Simulation summary

1. Al5C3N [P63/mmc]: r2SCAN sum of the 0 K compliance matrix elements S11 and S12 2.34 1/TPa, elastic compliance constant s13 at T = 0 K -0.55 1/TPa, elastic compliance constant s33 at T = 0 K 3.27 1/TPa
2. Co9GdSi2 [I41/amd]: r2SCAN stiffness matrix element C11 304 GPa, stiffness matrix element C12 127 GPa, stiffness matrix element C13 109 GPa, stiffness matrix element C33 186 GPa, stiffness matrix element C44 51.6 GPa, stiffness matrix element C66 70.2 GPa